First-principles data

| crystal | space group | theory | result |
|---|---|---|---|
| Cs2RbGe3I9 | P-3m1 | PET-OMAD-S (machine-learned potential) | cell volume V (Z = 1) 592.8 Å³ |
| LaZnGaAl2 | Imm2 | MACE-MPA-0 (machine-learned potential) | conventional cell volume 203.9 Å³; number of formula units Z 2 |
| Y2O2Te | I4/mmm | PET-OMAD-S (machine-learned potential) | volume of the unit cell (10 atoms) 183.3 Å³ |
| Cu2HgGeTe2S2 | Fmm2 | PBEsol | volume of the conventional unit cell (Z = 4) 756.2 Å³; volume per atom 23.63 Å³ |
| Ba4Au7ScF32 | P1 | r²SCAN | unit-cell volume (44 atoms) 737.4 Å³ |
| PbSi6C7 | R3m | GFN1-xTB (tight binding) | cell volume V (hexagonal axes) 505.2 Å³; number of atoms in the cell 42 |
| V4Mo | R-3m | PBEsol | cell volume (hexagonal axes, 15 atoms) 201.0 Å³ |
| TiAg3 | P4/nmm | PET-MAD-S 1.6 (machine-learned potential) | cell volume V (Z = 2) 138.2 Å³ |
| Li5Cu2Al | P4mm | PBE | cell volume V 253.8 Å³; number of formula units Z 2; volume per atom 15.86 Å³ |
| P2OS2 | Cmc21 | r2SCAN+D3(BJ) | unit-cell volume (20 atoms) 400.2 Å³ |
| ZrTi3Pb2O4 | Amm2 | r2SCAN+rVV10 | volume of the unit cell 303.0 Å³; number of atoms in the cell 20 |
| VCoSi | R-3m | HISS+SOC | unit cell volume (hexagonal axes, Z = 6) 231.9 Å³; volume per atom 12.88 Å³ |